Simulation summary

formula, symmetry, theory, mean Bader charge (Fe) [e], mean Bader charge (Co) [e]
FeCo3, Immm, r2SCAN, 0.26, -0.09